crystal, space group, method, result
ZnSe, No. 194, WC, volume of the conventional unit cell (Z = 2) 75.33 Å³; volume per atom 18.83 Å³
KBiZr2O6, No. 225, r2SCAN+SOC, cell volume V 567.4 Å³; number of formula units Z 4
BaZrTe3, No. 62, r2SCAN+rVV10, unit cell volume (Z = 4) 689.0 Å³; volume per atom 34.45 Å³
ScNb2Co5B2, No. 65, PBE, unit cell volume 468.8 Å³; number of atoms in the cell 40
BC3, R-3m, rev-vdW-DF2, unit cell volume (hexagonal axes) 241.9 Å³; number of formula units Z 6
PdCu4Ag2In2, No. 12, PBEsol, unit cell volume (18 atoms) 268.9 Å³
CsRbBi2, P212121, r2SCAN, unit cell volume 794.7 Å³; number of formula units Z 4
ScNbSe4, No. 187, PBE+D3(BJ), cell volume (Z = 1) 133.6 Å³
TiSb2, No. 62, r2SCAN+rVV10, unit cell volume 260.3 Å³; number of atoms in the cell 12
V4CrMo3, No. 69, r2SCAN+rVV10, unit cell volume 440.7 Å³; number of atoms in the cell 32
LiTlPbCl6, P-31c, r2SCAN+rVV10, conventional cell volume (18 atoms) 467.5 Å³
Pd2Ga, No. 62, r2SCAN+rVV10, unit cell volume (Z = 4) 172.9 Å³
PtZn2Al, No. 59, PET-OMAD-S (machine-learned potential), volume of the conventional unit cell 112.7 Å³; number of formula units Z 2
Ge2S3Se, No. 156, PBE+D3(BJ), unit-cell volume 119.8 Å³; number of formula units Z 1
γ-Nb4N3, -, PBE, cell volume (Z = 2) 167.5 Å³
HfPt2Se5Te, No. 8, rev-vdW-DF2, cell volume 434.0 Å³; number of formula units Z 2
CdAlBiTe, No. 8, HSE06, unit-cell volume (Z = 2) 268.0 Å³; volume per atom 33.50 Å³
Mn3O5(OH), No. 8, r2SCAN, conventional cell volume (20 atoms) 182.8 Å³
PbSi5Se8, No. 12, r2SCAN+rVV10, unit cell volume 606.6 Å³; number of formula units Z 2
SrCaW2O8, No. 119, r2SCAN, unit cell volume (24 atoms) 383.8 Å³
Sr2Pt4AgP3, No. 115, N12, conventional cell volume 181.6 Å³; number of atoms in the cell 10
Li4CuCl5, No. 10, r2SCAN, unit cell volume (20 atoms) 346.6 Å³; volume per atom 17.33 Å³
Li2Mn3O7, No. 12, r2SCAN+U, unit cell volume (Z = 2) 234.0 Å³
AgGa2S3Br, Cm, PET-MAD-S 1.6 (machine-learned potential), unit cell volume 334.7 Å³; number of formula units Z 2
Ta4MnS8, No. 194, CHGNet 0.3.0 (machine-learned potential), unit cell volume 493.9 Å³; number of formula units Z 2
RbBO2, No. 167, HSE06+D3, volume of the conventional unit cell (hexagonal axes) 1123 Å³; number of atoms in the cell 72
TiTcCoSn, No. 216, PBEsol, conventional cell volume 231.7 Å³; number of formula units Z 4
rock-salt YbS, -, MACE-MPA-0 (machine-learned potential), volume of the unit cell 180.9 Å³; number of formula units Z 4
eta-TiNi3, P63/mmc, r2SCAN, volume of the unit cell 182.5 Å³; number of atoms in the cell 16
Ca3AsBrCl2, No. 123, WC, cell volume 189.7 Å³; number of atoms in the cell 7
LiTl2ScF6, No. 164, r2SCAN, cell volume V (10 atoms) 160.6 Å³
NdFeSnGe, Immm, PBE, unit cell volume (Z = 8) 682.6 Å³